Calculated properties

formula; symmetry; functional; remark; magnetic moment [μB per formula unit]
Na2TlVO4; I-42m; r2SCAN; -; 0.00
Ga2Ti49O25; P3m1; r2SCAN; -; 0.00
silver zinc tin sulfide (Ag₂ZnSnS₃); Ama2, No. 40; r2SCAN+rVV10; -; 0.00
Sc₁₂Ni₆Al intermetallic; Im-3, No. 204; r2SCAN+rVV10; the magnetic order is undecided; 2.20
Ni₄Cu₃ intermetallic; I4/mmm, No. 139; r2SCAN; -; 0.00
LaTiAg6; Pmm2; r2SCAN; -; 0.00
mercury indium aluminum telluride (HgInAlTe₄); I-4, No. 82; HSE06+D3; -; 0.00
alpha-ZrW₂O₈; -; r2SCAN+rVV10; -; 0.00
P₈Te₃; R-3m, No. 166; r2SCAN+D4; -; 0.00
silver lead niobium oxide (AgPb₂Nb₃O₁₀); Imm2, No. 44; HSEsol; -; 0.00
copper nickel titanium sulfide (Cu₂NiTi₃S₈); R-3m, No. 166; r2SCAN; -; 0.00
cobalt nickel boride (Co₂Ni₂B₃); C2/c, No. 15; PBE; -; 0.00
copper nickel oxide (CuNiO₂); C2/m, No. 12; PBEsol+SOC; other calculations of this phase find no net moment; 0.97
barium copper selenide (BaCu₂Se₂); I4/mmm, No. 139; r2SCAN; -; 0.00
Bi₂AlTe₂BrCl₄; C2/c, No. 15; r2SCAN+D4; -; 0.00
ScAg3GaBi3; P4/nmm; r2SCAN+rVV10; -; 0.00
baddeleyite-type NbON; -; r2SCAN+rVV10; -; 0.00
Li6MnS4; P42/nmc; r2SCAN; -; 0.00
L12 FePt₃; -; r2SCAN; -; 0.00
calcium titanium tin oxide (CaTi₄Sn₃O₁₂); I4mm, No. 107; r2SCAN; -; 0.00
MgCd(SeCN)₄; P-1, No. 2; r2SCAN; -; 0.00
calcium magnesium selenide (Ca₃MgSe₄); Pm-3m, No. 221; r2SCAN+rVV10; -; 0.00
thorium manganese iron boride (Th₃Mn₃Fe₈B₄); P6/mmm, No. 191; r2SCAN; the magnetic order is undecided; 22.85
Ce₆Si₄S₁₇; P-1, No. 2; PBE; -; 6.00
stibioclaudetite (SbAsO₃); -; r2SCAN+D4; -; 0.00
manganese thorium oxide (Mn₂ThO₆); C2/m, No. 12; r2SCAN+U; -; 0.00
Ba₆Hf₄ReTcO₁₈; P2/m, No. 10; r2SCAN; -; 0.00
ScMg₁₁Hg intermetallic; C2/m, No. 12; r2SCAN; -; 0.00
strontium chromium rhenium oxide (SrCrReO₆); P312, No. 149; r2SCAN; -; 0.00
strontium manganese rhodium arsenide (SrMnRhAs₂); F222, No. 22; r2SCAN; -; 0.00
thallium barium manganese chloride (Tl₂BaMnCl₆); P2₁/c, No. 14; r2SCAN+U+rVV10; -; 5.0
Sc2HfC2Bi2; R-3m; r2SCAN+D4; -; 0.00